First-principles data

compound  symmetry  method  remark  net magnetic moment [μB/formula unit]
α-selenious anhydride  -  r²SCAN  -  0.00
Zr2Fe8SiGe3  Amm2  rVV10  another spin order may be lower  6.83